Compound  Symmetry  Case  Functional  Result
orthorhombic Ga2Se3  Imm2  electrons  r2SCAN with spin–orbit coupling  max. power factor/τ (Seebeck magnitude ≥ 100 μV/K, T = 300 K) 1.7 ×10¹⁰ W/(m K² s); max. power factor/τ (Seebeck magnitude ≥ 100 μV/K, T = 600 K) 20 ×10¹⁰ W/(m K² s)
molybdenum trioxide  Pnma  holes  r2SCAN with spin–orbit coupling  maximum power factor per unit relaxation time (PF/τ) at 300 K 30 ×10¹⁰ W/(m K² s); maximum power factor per unit relaxation time (PF/τ) at 600 K 56 ×10¹⁰ W/(m K² s); maximum power factor per unit relaxation time (PF/τ) at 900 K 74 ×10¹⁰ W/(m K² s)
Ba4MgSi2N6  Fddd  electrons  HSE06 with spin–orbit coupling  maximum power factor per unit relaxation time (PF/τ) at 300 K 8.4 ×10¹⁰ W/(m K² s); maximum power factor per unit relaxation time (PF/τ) at 600 K 20 ×10¹⁰ W/(m K² s); maximum power factor per unit relaxation time (PF/τ) at 900 K 29 ×10¹⁰ W/(m K² s)
Se₆TeTi₂  C2/m  electrons  HSE06 with spin–orbit coupling  maximum power factor per unit relaxation time (PF/τ) at 300 K 23 ×10¹⁰ W/(m K² s); maximum power factor per unit relaxation time (PF/τ) at 600 K 44 ×10¹⁰ W/(m K² s); maximum power factor per unit relaxation time (PF/τ) at 900 K 57 ×10¹⁰ W/(m K² s)